LaAuO (P4/nmm) was studied in r2SCAN, where its cell volume (6 atoms) equals 124.0 Å³.

Within PBE, RbNaO (P4/nmm) is found to have a unit cell volume of 143.1 Å³, a number of atoms in the cell of 6 and a volume per atom of 23.85 Å³.

chalcopyrite ZnSnN2 (I-42d) was studied in MS-B86bl, where its conventional cell volume equals 220.8 Å³ and its number of formula units Z equals 4.

Rh8AgAu (P2/m) was studied in PBEsol, where its unit cell volume equals 141.3 Å³, its number of atoms in the cell equals 10 and its volume per atom equals 14.13 Å³.